First-principles data

Crystal, Space group, Case, Theory, Surface energy [J m-2]
Cd4S3Te, Cm, "(010) surface, 10.6 Å film", PBEsol, 0.29